First-principles data

amorphous TiO$_2$/GaN interface by r²SCAN with hybrid band edges (remark: a learned potential made the glass) => valence band offset (barrier for holes) 0.924 eV [expt.: the interface of GaN with TiO2: valence band offset 0.09 eV (GaN's edge is the higher, oxidised Ti film, XPS)]
amorphous ZrO$_2$ covered by Al$_3$Ta by r²SCAN with HSE06 band edges (remark: a learned potential made the glass; doubtful) => Φ$_{Bp}$ 4.261 eV
amorphous HfO$_2$ covered by crystalline Nb$_3$VN$_4$, interfacial oxygen 4.5 nm⁻² by r²SCAN with HSE06 band edges (remark: a learned potential made the glass; doubtful) => Φ$_{Bp}$ 3.175 eV
amorphous SiO$_2$ covered by Mn$_3$Zn by r²SCAN with HSE06 band edges (remark: a learned potential made the glass; doubtful) => Φ$_{Bp}$ 5.282 eV
TiV on amorphous ZrO2 by r²SCAN with HSE06 band edges (remark: a learned potential made the glass; doubtful) => Φ$_{Bp}$ 4.059 eV
amorphous Al$_{0.7}$Si$_{0.3}$ON$_{0.43}$/GaN interface by r²SCAN with hybrid band edges (remark: a learned potential made the glass) => valence band offset (barrier for holes) 0.187 eV
amorphous Ta$_{0.9}$Nb$_{0.1}$O$_{2.5}$/GaN interface by r²SCAN with hybrid band edges (remark: a learned potential made the glass) => valence band offset (barrier for holes) 1.26 eV
Bi on amorphous HfO2 by r²SCAN with HSE06 band edges (remark: a learned potential made the glass; doubtful) => Φ$_{Bp}$ 3.455 eV
amorphous Zr0.6Nd0.4O1.8 on GaN by r²SCAN with hybrid band edges (remark: a learned potential made the glass; 4f levels left out) => valence band offset (barrier for holes) 0.927 eV
amorphous ZrO$_2$ covered by Hf$_3$Ag by r²SCAN with HSE06 band edges (remark: a learned potential made the glass; doubtful) => Φ$_{Bp}$ 4.187 eV
amorphous Ti$_{0.6}$Ta$_{0.4}$O$_{1.89}$N$_{0.21}$/GaN interface by r²SCAN with hybrid band edges (remark: a learned potential made the glass) => valence band offset (barrier for holes) 0.528 eV
amorphous Al$_2$O$_3$ covered by Ni$_3$Sb by r²SCAN with HSE06 band edges (remark: a learned potential made the glass; doubtful) => Φ$_{Bp}$ 4.02 eV
amorphous HfO$_2$ covered by crystalline Nb, interfacial oxygen 7 nm⁻² by r²SCAN with HSE06 band edges (remark: a learned potential made the glass; doubtful) => Φ$_{Bp}$ 3.825 eV
amorphous Al$_2$O$_3$ covered by crystalline Mo$_3$VC$_4$ by r²SCAN with HSE06 band edges (remark: a learned potential made the glass; doubtful) => Φ$_{Bp}$ 3.925 eV
amorphous Al$_2$O$_3$ covered by Mo$_3$Hf by r²SCAN with HSE06 band edges (remark: a learned potential made the glass; doubtful) => Φ$_{Bp}$ 4.46 eV
amorphous Ga0.6Y0.4O1.5 on GaN by r²SCAN with hybrid band edges (remark: a learned potential made the glass) => valence band offset (barrier for holes) 1.271 eV
amorphous ZrO$_2$ covered by MoTi by r²SCAN with HSE06 band edges (remark: a learned potential made the glass; doubtful) => Φ$_{Bp}$ 4.07 eV
amorphous B$_{0.9}$Mg$_{0.1}$O$_{1.45}$/GaN interface by r²SCAN with hybrid band edges (remark: a learned potential made the glass) => valence band offset (barrier for holes) 1.983 eV
amorphous Sc$_{0.7}$Ta$_{0.3}$O$_{1.8}$/GaN interface by r²SCAN with hybrid band edges (remark: a learned potential made the glass) => valence band offset (barrier for holes) 1.194 eV
amorphous Hf$_{0.9}$Dy$_{0.1}$O$_{1.95}$/4H-SiC interface by r²SCAN with hybrid band edges (remark: a learned potential made the glass; 4f levels left out) => valence band offset (barrier for holes) 2.129 eV
amorphous Al$_2$O$_3$ covered by crystalline Pd$_3$Ti by r²SCAN with HSE06 band edges (remark: a learned potential made the glass; doubtful) => Φ$_{Bp}$ 4.101 eV
amorphous Al$_2$O$_3$ covered by Ir by r²SCAN with HSE06 band edges (remark: a learned potential made the glass; doubtful) => Φ$_{Bp}$ 3.506 eV
PtGe$_2$(010) deposited on SnS(100) by r²SCAN+rVV10 with HSE06 band edges (remark: this method failed a lab check: a barrier's change between two metals on one substrate) => Φ$_{Bp}$ 0.78 eV
amorphous HfSiO$_4$ covered by crystalline TiC, interfacial oxygen 4.5 nm⁻² by r²SCAN with HSE06 band edges (remark: a learned potential made the glass; doubtful) => Φ$_{Bp}$ 4.654 eV